Ag2AuSb4 [C2/m] by r2SCAN → unit cell volume (Z = 2) 350.2 Å³
RbMnBi [P4/nmm] by PBE → volume of the conventional unit cell (6 atoms) 202.8 Å³